DFT results

r2SCAN predicts that La₂AuAl₂ (C2/m) has an E_f of -0.63 eV atom⁻¹.